{"formula": "CsYSiS4", "sg": "P21", "xc": "r2SCAN+rVV10", "mean Bader basin volume V_Bader of Cs [Å³]": 38.0, "mean Bader basin volume V_Bader of Y [Å³]": 14.7, "mean Bader basin volume V_Bader of Si [Å³]": 5.4, "mean Bader basin volume V_Bader of S [Å³]": 31.8}
{"formula": "Zr0.67Al0.33OxNy glass (N/(N+O) = 0.49)", "xc": "r2SCAN+rVV10", "remark": "a learned potential made the glass", "Cahill-Pohl lower limit to the thermal conductivity at room temperature [W/(m·K)]": 1.2, "high-temperature amorphous limit of thermal conductivity (Cahill–Pohl) [W/(m·K)]": 1.4, "vL [km s⁻¹]": 6.57, "shear-wave velocity VS [km s⁻¹]": 3.51}
{"formula": "glassy B28Co56Hf10Ni6", "xc": "r2SCAN", "remark": "a learned potential made the glass", "mass per unit volume [g cm⁻³]": 9.380, "per-atom formation energy [eV per atom]": -0.134}
{"formula": "BiMnNa", "sg": "P4/nmm", "case": "substitutional arsenic impurity at the bismuth site, 1 of 8 replaced", "xc": "HSE06", "calculated widest gap in the density of states around EF [eV]": 1.115, "calculated electronic gap between occupied and empty levels [eV]": 1.115, "M_tot per cell [μ_B]": 0.000, "largest local magnetic moment (spin contribution) [μ_B]": 4.415}
{"formula": "BiKO3Rb", "sg": "C2/c", "xc": "r2SCAN", "DOS at EF with SOC [per eV per atom]": 0.17}
{"formula": "MgCd2Hg2Se5", "sg": "I-4m2", "case": "-3.6% uniaxial strain along [110], other dimensions held", "xc": "HSE06", "calculated Eg^dir [eV]": 0.941, "ΔE vs. the undeformed cell [meV/atom]": 7.510, "uniaxial stress σ (positive in tension) [GPa]": -2.361}
{"formula": "Ga2GeP4Zn", "sg": "I-42m", "case": "temperature: 300, grain: 20", "xc": "r2SCAN", "c-axis phonon thermal conductivity κph at room temperature (Boltzmann transport equation, r²SCAN meta-GGA) [W/(m·K)]": 57.16}
{"formula": "Cu2NiO3", "sg": "Pmmn", "case": "(100) face, top layer Cu2NiO3, then Cu2NiO3", "xc": "r2SCAN+U", "Ni surface-atom displacement along the outward normal, referenced to the slab center [angstrom]": -0.02, "O surface-atom displacement along the outward normal, referenced to the slab center [angstrom]": 0.00, "Cu surface-atom displacement along the outward normal, referenced to the slab center [angstrom]": -0.02}
{"formula": "Li5CrBr2Cl6", "sg": "Cmmm", "xc": "r2SCAN+U", "volume per atom [Å³ per atom]": 20.1}
{"formula": "FRbSe2Th", "sg": "P21/m", "xc": "r2SCAN+rVV10 shifted to the HSE06 gap", "refractive index along the a axis at 589 nm": 2.02, "RI (λ = 589 nm, ⊥ ab plane)": 2.22, "real part of the refractive index for E ∥ b at 589 nm": 2.40}
{"formula": "AgPd3Ti2", "sg": "P4/mmm", "xc": "r2SCAN", "σ_abs/V for a small spherical nanoparticle in water at λ = 400–700 nm [μm²/μm³]": 15, "σ_abs/V for a small spherical nanoparticle in water at λ = 700–1350 nm [μm²/μm³]": 6.4}
{"formula": "CeCs2Se4Sn", "sg": "P2/m", "xc": "r2SCAN+rVV10", "electric field gradient Vzz at Sn [×10²¹ V/m²]": 1.82, "EFG asymmetry parameter η at the Sn site": 0.22}
{"formula": "Cl2Ti", "sg": "R3m", "case": "isolated sheet, 1 monolayer", "xc": "rVV10", "cleavage energy Ecl [J m-2]": 0.33}
{"formula": "LaTi2Sn", "sg": "Cmcm", "xc": "r2SCAN", "net spin moment [μ_B/atom]": 0.21}
{"formula": "Sc2NiAg", "sg": "P4/mmm", "xc": "PET-OMat-S (machine-learned potential)", "volume per atom [Å³ per atom]": 18.1}
{"formula": "Fe3Pd13", "sg": "Amm2", "xc": "r2SCAN", "magnetization [T]": 0.72, "spin polarization at the Fermi level [%]": -61}